Computed values

SrAg9Zn2 (I41/amd) was studied in r²SCAN, where its mean Bader charge (Sr) equals 1.46 e, its mean Bader charge (Ag) equals -0.22 e and its mean Bader charge (Zn) equals 0.25 e. Within r²SCAN, monoclinic RuS$_{3}$O$_{9}$ (Cc) is found to have a mean Bader charge (Ru) of 1.56 e, a mean Bader charge (S) of 3.37 e and a mean Bader charge (O) of -1.30 e. Within r2SCAN+rVV10, Sn4TeS3 (Pmn21) is found to have a mean Bader charge (Sn) of 0.94 e, a mean Bader charge (Te) of -0.69 e and a mean Bader charge (S) of -1.03 e. tetragonal TaPd$_{4}$Pt$_{4}$ (I4/mmm) was studied in r²SCAN, where its mean Bader charge (Ta) equals 1.87 e, its mean Bader charge (Pd) equals -0.05 e and its mean Bader charge (Pt) equals -0.42 e. Within r2SCAN+rVV10, ThH2Br2 (#166) is found to have a mean Bader charge (Th) of 2.34 e, a mean Bader charge (H) of -0.57 e and a mean Bader charge (Br) of -0.60 e. Within r2SCAN+rVV10, triclinic C$_{22}$H$_{14}$F$_{2}$ (P$\bar{1}$) is found to have a mean Bader charge (C) of 0.02 e, a mean Bader charge (H) of 0.07 e and a mean Bader charge (F) of -0.70 e. Within r²SCAN, orthorhombic SrMg$_{2}$In$_{6}$ (Immm) is found to have a mean Bader charge (Sr) of 1.40 e, a mean Bader charge (Mg) of 1.49 e and a mean Bader charge (In) of -0.73 e. orthorhombic La$_{3}$Cr$_{2}$CmV$_{2}$O$_{12}$ (Pmm2) was studied in r2SCAN+U, where its mean Bader charge (La) equals 2.15 e, its mean Bader charge (Cr) equals 1.85 e, its mean Bader charge (Cm) equals 2.13 e, its mean Bader charge (V) equals 1.94 e and its mean Bader charge (O) equals -1.35 e. Within r²SCAN, monoclinic BaPdF$_{5}$ (C2/c) is found to have a mean Bader charge (Ba) of 1.77 e, a mean Bader charge (Pd) of 1.55 e and a mean Bader charge (F) of -0.66 e. orthorhombic Ca$_{2}$Pd$_{4}$Al$_{3}$ (Cmce) was studied in r²SCAN, where its mean Bader charge (Ca) equals 1.38 e, its mean Bader charge (Pd) equals -1.76 e and its mean Bader charge (Al) equals 1.42 e. Within r2SCAN+U, SnMoF5 (C2/c) is found to have a mean Bader charge (Sn) of 1.66 e, a mean Bader charge (Mo) of 2.20 e and a mean Bader charge (F) of -0.77 e. trigonal SrCaMg$_{2}$Sn$_{2}$ (P$\bar{3}$m1) was studied in r²SCAN, where its mean Bader charge (Sr) equals 1.38 e, its mean Bader charge (Ca) equals 1.29 e, its mean Bader charge (Mg) equals 1.39 e and its mean Bader charge (Sn) equals -2.72 e. Within r²SCAN, monoclinic Co$_{2}$Ge$_{3}$ (C2/c) is found to have a mean Bader charge (Co) of -0.27 e and a mean Bader charge (Ge) of 0.18 e. Ba2MgAg4In3 (P-4m2) was studied in r²SCAN, where its mean Bader charge (Ba) equals 1.27 e, its mean Bader charge (Mg) equals 1.30 e, its mean Bader charge (Ag) equals -0.89 e and its mean Bader charge (In) equals -0.10 e. La2NiGa3 (Fmmm) was studied in r²SCAN, where its mean Bader charge (La) equals 1.47 e, its mean Bader charge (Ni) equals -0.76 e and its mean Bader charge (Ga) equals -0.73 e. trigonal AcPtI (P$\bar{3}$m1) was studied in r2SCAN+rVV10, where its mean Bader charge (Pt) equals -1.18 e, its mean Bader charge (Ac) equals 1.89 e and its mean Bader charge (I) equals -0.71 e. hexagonal Zr$_{6}$AlSn$_{2}$ (P$\bar{6}$2m) was studied in r²SCAN, where its mean Bader charge (Zr) equals 0.93 e, its mean Bader charge (Al) equals -1.86 e and its mean Bader charge (Sn) equals -1.85 e. orthorhombic LaFe$_{6}$Ga$_{6}$ (Immm) was studied in r²SCAN, where its mean Bader charge (La) equals 1.33 e, its mean Bader charge (Fe) equals -0.05 e and its mean Bader charge (Ga) equals -0.17 e. tetragonal CuAgZn$_{2}$ (P4/mmm) was studied in r²SCAN, where its mean Bader charge (Cu) equals -0.10 e, its mean Bader charge (Ag) equals -0.35 e and its mean Bader charge (Zn) equals 0.23 e. orthorhombic Sc$_{5}$Rh$_{2}$In$_{4}$ (Pbam) was studied in r²SCAN, where its mean Bader charge (Sc) equals 1.46 e, its mean Bader charge (Rh) equals -1.75 e and its mean Bader charge (In) equals -0.96 e. monoclinic Ca$_{2}$CuRuO$_{6}$ (P2$_{1}$/c) was studied in r2SCAN+U, where its mean Bader charge (Ca) equals 1.61 e, its mean Bader charge (Cu) equals 1.37 e, its mean Bader charge (Ru) equals 2.13 e and its mean Bader charge (O) equals -1.12 e. Within r2SCAN+rVV10, trigonal SrCa$_{2}$Se$_{3}$ (P$\bar{3}$m1) is found to have a mean Bader charge (Sr) of 1.49 e, a mean Bader charge (Ca) of 1.51 e and a mean Bader charge (Se) of -1.50 e. Within r²SCAN, tetragonal Y$_{2}$HfAs$_{3}$ (I4/mmm) is found to have a mean Bader charge (Y) of 1.77 e, a mean Bader charge (Hf) of 1.82 e and a mean Bader charge (As) of -1.79 e. orthorhombic ScCoAl$_{4}$ (Cmcm) was studied in r²SCAN, where its mean Bader charge (Sc) equals 1.49 e, its mean Bader charge (Co) equals -4.06 e and its mean Bader charge (Al) equals 0.64 e. Within r²SCAN, cubic MnRuPtAl (F$\bar{4}$3m) is found to have a mean Bader charge (Mn) of 0.90 e, a mean Bader charge (Ru) of -1.07 e, a mean Bader charge (Pt) of -1.88 e and a mean Bader charge (Al) of 2.06 e. Within r²SCAN, SbP4O12 (C2/c) is found to have a mean Bader charge (Sb) of 2.66 e, a mean Bader charge (P) of 3.88 e and a mean Bader charge (O) of -1.52 e. YGaAl2 (Cmcm) was studied in r²SCAN, where its mean Bader charge (Y) equals 1.51 e, its mean Bader charge (Ga) equals -1.49 e and its mean Bader charge (Al) equals -0.01 e. Within r²SCAN, tetragonal Pt$_{2}$AgSn (P4/mmm) is found to have a mean Bader charge (Pt) of -0.57 e, a mean Bader charge (Ag) of 0.16 e and a mean Bader charge (Sn) of 0.98 e. triclinic Cs$_{2}$PbCo$_{3}$F$_{12}$ (P$\bar{1}$) was studied in r2SCAN+U, where its mean Bader charge (Cs) equals 0.94 e, its mean Bader charge (Pb) equals 1.64 e, its mean Bader charge (Co) equals 1.85 e and its mean Bader charge (F) equals -0.76 e. Within r²SCAN, K3Eu(AsO4)2 (P21/m) is found to have a mean Bader charge (K) of 0.87 e, a mean Bader charge (Eu) of 2.19 e, a mean Bader charge (As) of 2.78 e and a mean Bader charge (O) of -1.30 e. Within r²SCAN, Y4RuIr3 (P4/mmm) is found to have a mean Bader charge (Y) of 1.65 e, a mean Bader charge (Ru) of -1.49 e and a mean Bader charge (Ir) of -1.70 e. Within r2SCAN+U, triclinic CuCr$_{2}$O$_{6}$ (P$\bar{1}$) is found to have a mean Bader charge (Cu) of 1.29 e, a mean Bader charge (Cr) of 2.15 e and a mean Bader charge (O) of -0.93 e.